crystal & space group & method & remark & result \\
\hline
Ce3 Li3 Np1 S8 & R3̄m & r2SCAN & - & volume of the unit cell (hexagonal axes) 1075 Å³; number of atoms in the cell 45 \\
Ca2Cu3Ga & R-3m & BEEF-vdW & - & volume of the unit cell (hexagonal axes, 18 atoms) 340.0 Å³ \\
ordered Sn₀.₂₅Ge₀.₃₇₅Si₀.₃₇₅ & Amm2 & r2SCAN & - & volume of the unit cell 392.6 Å³; number of atoms in the cell 16 \\
Li3MgNi4O8 & C2/m & r2SCAN & - & volume of the unit cell (Z = 2) 274.2 Å³ \\
B2 HfCo & Pm3̄m & rev-vdW-DF2 & - & volume of the unit cell 30.50 Å³; number of formula units Z 1 \\
Mg5ZnO6 & P-6m2 & rigid-ion Morse (force field) & - & volume of the unit cell 134.5 Å³; number of formula units Z 1; volume per atom 11.20 Å³ \\
Hf2 Nb1 O8 Ti1 & P4̄2m & PBE & - & volume of the unit cell 130.3 Å³; number of formula units Z 1 \\
Ir2 Sc12 Se3 Te1 & P6̄ & PBEsol & - & volume of the unit cell 358.6 Å³; number of formula units Z 1; volume per atom 19.92 Å³ \\
Nb8AlSb5 & I422 & r2SCAN & - & volume of the unit cell (28 atoms) 565.0 Å³; volume per atom 20.18 Å³ \\
In4Sn4BiSb3 & P-43m & HSE06 & - & volume of the unit cell 392.1 Å³; number of formula units Z 1 \\
yuanjiangite (AuSn) & - & PBEsol & - & volume of the unit cell 90.22 Å³; number of formula units Z 2 \\
Nb1 Ni1 Si1 & P4/nmm & PBEsol & - & volume of the unit cell 79.86 Å³; number of atoms in the cell 6 \\
Hf1 Nb2 Te6 & P3̄1m & SCAN+rVV10 & - & volume of the unit cell 247.6 Å³; number of formula units Z 1 \\
FeZnO2 & P4mm & rVV10 & - & volume of the unit cell (4 atoms) 44.11 Å³ \\
Cs1 Pt4 Si4 & I422 & r2SCAN & - & volume of the unit cell (18 atoms) 344.3 Å³; volume per atom 19.13 Å³ \\
In1 S3 Sb1 & Pmn2₁ & r2SCAN+rVV10 & - & volume of the unit cell (20 atoms) 491.0 Å³ \\
C₃₂H₃₄Cl₄O₆W₂ & P1̄ & r2SCAN+rVV10 & - & volume of the unit cell (78 atoms) 845.5 Å³ \\
double perovskite K₂NaGaF₆ & - & r2SCAN & - & volume of the unit cell 554.4 Å³; number of atoms in the cell 40 \\
B1 Cu1 F6 Li1 & C2/m & r2SCAN & - & volume of the unit cell (Z = 4) 503.3 Å³; volume per atom 13.98 Å³ \\
Br1 Cl3 Zr1 & Pmn2₁ & MACE-MPA-0+D3(BJ) (machine-learned potential) & - & volume of the unit cell 348.7 Å³; number of atoms in the cell 10 \\
titanium(IV) oxide-II & Pbcn & LDA & - & volume of the unit cell (Z = 4) 119.1 Å³ \\
C2H4N4 & P21/c & r2SCAN+D3(BJ) & - & volume of the unit cell (40 atoms) 406.3 Å³; volume per atom 10.16 Å³ \\
GaCu3 & Pm-3m & HSE06 & - & volume of the unit cell 50.32 Å³; number of atoms in the cell 4 \\
Fe4 Si4 Zr3 & Immm & r2SCAN+rVV10 & - & volume of the unit cell 321.9 Å³; number of atoms in the cell 22; volume per atom 14.63 Å³ \\
La3 Ni2 Sn7 & Cmmm & r2SCAN & - & volume of the unit cell 594.7 Å³; number of atoms in the cell 24; volume per atom 24.78 Å³ \\
cesium trichlorocobaltate(II) & P6₃/mmc & r2SCAN+U+rVV10 & - & volume of the unit cell 264.5 Å³; number of formula units Z 2 \\
Al3 Ni5 Si2 & R3̄m & PBE & - & volume of the unit cell (hexagonal axes) 349.2 Å³; number of atoms in the cell 30 \\
Ba1 Fe3 Mn1 O7 & P2₁ & r2SCAN+U & - & volume of the unit cell (24 atoms) 319.7 Å³ \\
Hg2 Se5 Sn2 Zn1 & I4̄m2 & PBEsol & - & volume of the unit cell (Z = 2) 609.5 Å³ \\
Ge1 Si2 V1 W2 & Cmmm & r2SCAN+D3(BJ) & - & volume of the unit cell 168.4 Å³; number of formula units Z 2 \\
NpPd2Ge2 & I4/mmm & HISS & doubtful: it relaxed to a cell whose proportions differ from the given one's by over 8% & volume of the unit cell (10 atoms) 187.8 Å³ \\
Mn2WF7 & P-1 & r2SCAN+U & - & volume of the unit cell 132.8 Å³; number of formula units Z 1 \\